Calculated properties

Within PBEsol, Rb2Pd3Se4 in Fddd is found to have a unit cell volume of 1895 Å³ and a number of formula units Z of 8. Within HSE06+D3(BJ), Mo3WTe8 in Pm is found to have a unit cell volume of 279.9 Å³ and a number of formula units Z of 1. Within r2SCAN, Y4Ni3C5 in C2/m is found to have a cell volume (Z = 2) of 350.4 Å³. I4Br3F in Imm2 was studied in r²SCAN+D3(BJ), where its unit cell volume (16 atoms) equals 573.2 Å³. Within MEAM (force field), Ni2Al3 in I4/mmm is found to have a cell volume (Z = 2) of 127.9 Å³ and a volume per atom of 12.79 Å³. CaAg2Ge2 in I4/mmm was studied in r2SCAN, where its unit cell volume equals 203.7 Å³ and its number of atoms in the cell equals 10. Within HSE06+D3, ZrTiS4 in P2/m is found to have a cell volume of 127.4 Å³, a number of formula units Z of 1 and a volume per atom of 21.23 Å³. In2TeS in R-3m was studied in r2SCAN, where its volume of the conventional unit cell (hexagonal axes) equals 314.4 Å³ and its number of formula units Z equals 3. Within PET-OMat-S (machine-learned potential), Si3C2Sn in I-4m2 is found to have a volume of the unit cell of 184.9 Å³ and a number of atoms in the cell of 12. Within HSE06, SnC5Si2 in Amm2 is found to have a unit cell volume (Z = 2) of 208.0 Å³. Within MACE-MPA-0 (machine-learned potential), HfTiO4 in I-4m2 is found to have a volume of the conventional unit cell of 156.2 Å³ and a number of atoms in the cell of 12. SrAgZn2In in Imm2 was studied in r2SCAN, where its unit cell volume (10 atoms) equals 226.8 Å³. PdAu6Al in P4/mmm was studied in MACE-MPA-0 (machine-learned potential), where its unit cell volume equals 138.1 Å³, its number of formula units Z equals 1 and its volume per atom equals 17.27 Å³. Within PBEsol, FrLiHgTeSe in C2221 is found to have a cell volume of 617.5 Å³ and a number of atoms in the cell of 20. TaNbMo2 in Pmmm was studied in LDA, where its unit-cell volume (4 atoms) equals 64.18 Å³. Within PET-OMat-S (machine-learned potential), Y2CoNi3Si2Ge2 in I212121 is found to have a cell volume V (40 atoms) of 614.7 Å³.